1. Zr3PbO2 in C2/m, #12: r2SCAN M_tot 0.00 μB per formula unit
2. Ni3Co2Gd in Cmmm, #65: r2SCAN (remark: not the ground state) magnetic moment per formula unit 11.54 μB
3. MnLi5N2 in Pmmm, #47: r2SCAN magnetic moment 0.00 μB/formula unit
4. V2CuO6 in P-1, #2: MVS total spin moment 1.00 μB per formula unit